GeSn₂Se₆ [C2/m, no. 12]; rVV10; lowest optical-branch frequency at the BZ center (negative for an imaginary mode) 32.01 cm-1